Simulation summary

| compound | space group | system | functional | remark | result |
|---|---|---|---|---|---|
| SbSiSe₃ | R3̄ | - | HSE06 + spin-orbit coupling | - | relaxation-time-normalized electrical conductivity of the undoped crystal at 600 K 0.00067 ×10¹⁸ per Ω m s; relaxation-time-normalized electrical conductivity of the undoped crystal at 900 K 0.021 ×10¹⁸ per Ω m s |
| ScFeGa₅ | P4/mmm | - | GGA-PBEsol | - | lowest q = 0 optical phonon frequency ν_opt (minus sign if imaginary) 98.16 1/cm |
| Bi2PdAuO6 | P21/c | - | HSE06 hybrid DFT | - | calculated Eg (direct) 1.38 eV |
| K₆H₂I₃Br | C2/m | - | r2SCAN+rVV10 | - | calculated Eg (direct) 4.31 eV; calculated fundamental gap including spin–orbit effects 4.17 eV |
| SrS₂(100) (I4/mcm) on top of La₂O₃(110) (Ia3̄) | - | - | r2SCAN+rVV10 with HSE06 band edges | - | barrier height for holes going from SrS₂ to La₂O₃ 2.10 eV; barrier height for electrons going from La₂O₃ to SrS₂ -0.43 eV |
| K₃Ba₂TcO₆ | C2/m | - | r2SCAN meta-GGA | - | valence-band separation Ev1 − Ev2 within the VBM spin channel 0.05 eV |
| PdSi₂ | Pnnm | - | r2SCAN meta-GGA | - | lowest q = 0 optical phonon frequency ν_opt (minus sign if imaginary) 69.51 1/cm |
| delafossite copper indium oxide | R3̄m | - | r2SCAN meta-GGA | - | κ_lat along the a axis at 300 K from the phonon Boltzmann equation in r2SCAN 26.56 W/mK; b-axis lattice thermal conductivity at 300 K from the Boltzmann transport equation with r2SCAN 26.56 W/mK; lattice thermal conductivity along the c axis at 300 K (BTE, r2SCAN) 37.50 W/mK; Λ at κ_cum/κL = 0.5 (r2SCAN phonon BTE, 300 K) 150.7 nm; isotopically pure average lattice thermal conductivity at 300 K (r2SCAN, BTE) 30.96 W/mK; relative weight of four-phonon processes in the scattering of heat-conducting phonons at 300 K (r2SCAN Boltzmann transport) 9.2 % |
| ZnInF₄ | P1 | - | r2SCAN meta-GGA | - | per-atom electron population of the occupied Zn(3d) states 10; occupied Zn 3d band centre relative to the VBM -4.61 eV; per-atom electron population of the occupied In(5s) states 0.8; occupied In 5s band centre relative to the VBM -3.69 eV; per-atom electron population of the occupied In(5p) states 0.8; occupied In 5p band centre relative to the VBM -3.56 eV |
| (101̄4) rhombohedral ferric sulfate surface | - | outermost layer O, subsurface Fe₂O₃, from the bulk band edges | r2SCAN+U | - | conduction band minimum below the vacuum level 5.58 eV |
| strontium aluminum niobate | Fm3̄m | F replacing O, in the growth that favours it most | r2SCAN with HSE06 band edges | further charges may be stable | E_form at the VBM (q = +1) -2.68 eV; E_form at the VBM (q = 0) 1.03 eV |
| Rh₃Si₄ | Pnma | - | r2SCAN meta-GGA | - | CIE 1976 lightness 73; CIE a* 1; b* 0.00; C* value in CIELAB color space 1 |
| LiZn₂BS₄ | Pmc2₁ | - | HSE06 hybrid DFT | - | calculated energy band gap 4.33 eV |
| SrTiO₃(110) (Pm3̄m)/Ga₂AsP(100) (P4̄m2) [zincblende (110)], lattice match 4 | - | - | r2SCAN+rVV10 | - | W_sep 0.743 J m-2; minimum atom–atom distance between film and substrate 1.62 Å; interface dipole -0.274 eV |
| CuPt-ordered In₀.₅Ga₀.₅P | R3m | In monovacancy, in the growth that favours it most | r2SCAN with HSE06 band edges | - | defect formation enthalpy with the Fermi energy at midgap 2.18 eV |
| ordered Sr₃Si₀.₅Ge₀.₅O | Imm2 | at 0.5 GPa | r2SCAN meta-GGA | - | lowest q = 0 optical phonon frequency ν_opt (minus sign if imaginary) 10.97 1/cm |
| Ag6ZnSn2 | Immm | - | GGA-PBEsol | - | E_form 0.03 eV per atom |
| NiNbO₄ | I4₁md | - | r2SCAN+U | - | average volume of nickel atoms by Bader partitioning 7.6 Å^3; average volume of niobium atoms by Bader partitioning 8.9 Å^3; average volume of oxygen atoms by Bader partitioning 12.0 Å^3 |
| full-Heusler Ba₂HgSn | - | - | r2SCAN+rVV10 | - | net magnetization 0.00 Bohr magnetons per atom |
| tetragonal silver indium sulfide | - | Ti replacing In, 1 in 10 | SCAN+rVV10 | doubtful: it includes the strain energy of another functional's geometry | energy of substitution -1.38 eV |
| Ca₂GaVO₆ | P2₁/c | - | r2SCAN meta-GGA | - | valence-band hole effective mass at an angle of 7° to c 3.1 mₑ; effective hole mass along a direction tilted 7° from the normal to the b–c plane 3.7 mₑ; mh* along b 3.9 mₑ |
| SbAs3Te6 | P21/m | (10-2) surface | r2SCAN+rVV10 | - | E_surf 0.19 J m-2 |
| (112̄0) Mg₃IrO₆ surface | R3̄ | outermost layer O, subsurface Mg, from the bulk band edges | HSE06 hybrid DFT | - | conduction band minimum below the vacuum level 5.38 eV |
| FrSrSb | P4/nmm | - | r2SCAN+rVV10 | - | Vzz(Sb) 3.99 ×10²¹ V/m²; EFG asymmetry (Sb) 0.00; unsigned quadrupole coupling constant (QCC) of Sb 52.4 MHz; highest ν_NQR(Sb) 15.7 MHz |
| β-Al1.25In0.25Ga0.5O3/β-Al0.25Ga1.75O3 on β-Al1.25In0.25Ga0.5O3(010) | - | - | a dielectric-dependent hybrid + spin-orbit coupling | - | barrier height for electrons going from β-Al₁.₂₅In₀.₂₅Ga₀.₅O₃ to β-Al₀.₂₅Ga₁.₇₅O₃ -0.486 eV; calculated Eg(β-Al₁.₂₅In₀.₂₅Ga₀.₅O₃) 6.031 eV; calculated Eg(β-Al₀.₂₅Ga₁.₇₅O₃) 5.378 eV |
| Y8Se | P-62m | - | r2SCAN meta-GGA | - | orbital-resolved DOS at EF for Y 4d (eV⁻¹ per Y atom) 0.76; orbital-resolved DOS at EF for Se 4p (eV⁻¹ per Se atom) 0.048 |
| NaEuCr₂O₈ | I4̄ | - | r2SCAN meta-GGA | - | NV (300 K) 5.1e+20 cm⁻³; valence-band separation Ev1 − Ev2 within the VBM spin channel 0.00 eV; separation of the valence-band edges of the two spin channels 0.09 eV |
| Ag₂Au₆Sn | C2/m | - | r2SCAN meta-GGA | - | imaginary part of the interband dielectric function at 0.5 eV 99; imaginary part of the interband dielectric function at 0.75 eV 62; imaginary part of the interband dielectric function at 1 eV 40; imaginary part of the interband dielectric function at 1.25 eV 28; imaginary part of the interband dielectric function at 1.5 eV 21; imaginary part of the interband dielectric function at 2 eV 12 |
| Ag₂InBS₄ | I4̄ | - | PET-OMat-S (machine-learned potential) | - | lowest q = 0 optical phonon frequency ν_opt (minus sign if imaginary) 35.45 1/cm; κl,avg (300 K) 0.679 W/mK; in-plane (⊥ c) lattice thermal conductivity at 300 K 0.691 W/mK; κL,c(300 K) 0.655 W/mK; isotropic average of the lattice thermal conductivity tensor at 300 K in the absence of isotopic disorder 0.683 W/mK |
| MgHgPb2P4 | I-4 | - | HISS+SOC | - | calculated energy band gap 0.68 eV |
| MgPd₄Zn₂Sn | P4/mmm | - | r2SCAN meta-GGA | - | per-atom electron population of the occupied Sn(5p) states 3.1; occupied Sn 5p band centre relative to EF -4.10 eV |
| AuZnGa₄ | P222 | - | r2SCAN meta-GGA | - | orbital-resolved DOS at EF for Au 5d (eV⁻¹ per Au atom) 0.10; orbital-resolved DOS at EF for Zn 3d (eV⁻¹ per Zn atom) 0.011; orbital-resolved DOS at EF for Ga 4s (eV⁻¹ per Ga atom) 0.093; orbital-resolved DOS at EF for Ga 4p (eV⁻¹ per Ga atom) 0.29 |